Simulation summary

At the r2SCAN+SOC level, Y12Fe6In (space group Im-3) shows an Y orbital moment for magnetization along the a axis of -0.003 μB and a Fe orbital moment for magnetization along the a axis of 0.040 μB.